Simulation summary

Nb$_{2}$Mo$_{3}$O$_{14}$ (space group Cm); r2SCAN+U; net moment: 0.00 μB/formula unit
NiCd$_{2}$ (space group Fd-3m); DFT-r2SCAN; net moment: 0.00 μB/formula unit
Fe$_{6}$Co$_{2}$PdNi (space group P4mm); DFT-r2SCAN (remark: another spin order may be lower); net moment: 22.32 μB/formula unit
Ba$_{4}$FeVO$_{8}$ (space group Cmmm); DFT-r2SCAN; net moment: 0.00 μB/formula unit
L12 Pt$_{3}$Pb; r2SCANh; net moment: 0.00 μB/formula unit
BaVReO7 (space group P21); DFT-r2SCAN; net moment: 0.00 μB/formula unit
ReOs$_{3}$B (space group P-3m1); DFT-r2SCAN; net moment: 0.00 μB/formula unit
Li2SrBr4 (space group P4122); DFT-r2SCAN; net moment: 0.00 μB/formula unit
TiTaCo$_{4}$Ni$_{2}$ (space group Pmm2); DFT-PBEsol (remark: another spin order may be lower); net moment: 2.30 μB/formula unit
W3Te2Se4 (space group Cm); r2SCAN+rVV10; net moment: 0.00 μB/formula unit
B2 NpTe; DFT-PBEsol; net moment: 4.77 μB/formula unit
RbBe$_{2}$AlF$_{8}$ (space group P-3); DFT-r2SCAN; net moment: 0.00 μB/formula unit